{"compound": "PbSnS2", "space_group": "P4/mmm", "method": "optB88-vdW", "lowest q = 0 optical phonon frequency ν_opt (minus sign if imaginary) [1/cm]": -89.23}
{"compound": "LaBiH2I4", "space_group": "C2/m", "method": "PET-OMat-S+D3(BJ) (machine-learned potential)", "lowest q = 0 optical phonon frequency ν_opt (minus sign if imaginary) [1/cm]": -176.9}
{"compound": "dolomite-type BaB2TiO6", "method": "DFT (r2SCAN)", "lowest q = 0 optical phonon frequency ν_opt (minus sign if imaginary) [1/cm]": 88.98}
{"compound": "NaLiCdO2", "space_group": "C2/m", "method": "DFT (r2SCAN)", "lowest q = 0 optical phonon frequency ν_opt (minus sign if imaginary) [1/cm]": 49.73}
{"compound": "K4ZnSb2", "space_group": "R-3m", "system": "+1% biaxial strain in the (10-10) plane", "method": "DFT-PBEsol", "lowest q = 0 optical phonon frequency ν_opt (minus sign if imaginary) [1/cm]": 26.12}
{"compound": "Hg2SnPbAs4", "space_group": "I-42m", "method": "hybrid DFT (HSE06)", "lowest q = 0 optical phonon frequency ν_opt (minus sign if imaginary) [1/cm]": 17.86}
{"compound": "RuAl2", "space_group": "Fddd", "method": "MACE-MPA-0 (machine-learned potential)", "lowest q = 0 optical phonon frequency ν_opt (minus sign if imaginary) [1/cm]": 128.4}
{"compound": "TaNbV2GeSi", "space_group": "Pm", "method": "PET-OMat-S (machine-learned potential)", "lowest q = 0 optical phonon frequency ν_opt (minus sign if imaginary) [1/cm]": 94.20}
{"compound": "dicobalt carbide", "space_group": "Pnnm", "system": "ε_biax = -2.25% in the (001) plane", "method": "DFT (r2SCAN)", "lowest q = 0 optical phonon frequency ν_opt (minus sign if imaginary) [1/cm]": 161.3}
{"compound": "MnAl5", "space_group": "P-62m", "system": "ε_biax = +1.5% in the (0001) plane", "method": "PET-OMat-S (machine-learned potential)", "lowest q = 0 optical phonon frequency ν_opt (minus sign if imaginary) [1/cm]": 143.7}
{"compound": "Sc2RuIn", "space_group": "P4/mmm", "system": "at 1 GPa", "method": "DFT (LDA)", "lowest q = 0 optical phonon frequency ν_opt (minus sign if imaginary) [1/cm]": 111.3}
{"compound": "bismuth oxytelluride", "space_group": "I4/mmm", "system": "uniaxially strained by +3% along [001], zero transverse strain", "method": "PET-MAD-S 1.6 (machine-learned potential)", "lowest q = 0 optical phonon frequency ν_opt (minus sign if imaginary) [1/cm]": 13.03}
{"compound": "M-YTaO4", "space_group": "C2/c", "system": "+3% uniaxial strain along [100]", "method": "DFT-PBEsol", "lowest q = 0 optical phonon frequency ν_opt (minus sign if imaginary) [1/cm]": 100.2}
{"compound": "CdPb4S2Se3", "space_group": "Imm2", "method": "DFT-PBEsol", "lowest q = 0 optical phonon frequency ν_opt (minus sign if imaginary) [1/cm]": -35.64}
{"compound": "hexagonal perovskite Ba5Nb4O15", "method": "DFT-PBEsol", "lowest q = 0 optical phonon frequency ν_opt (minus sign if imaginary) [1/cm]": 65.39}
{"compound": "ZnHfN2", "space_group": "I41/amd", "method": "PET-OMAD-S (machine-learned potential)", "lowest q = 0 optical phonon frequency ν_opt (minus sign if imaginary) [1/cm]": -95.04}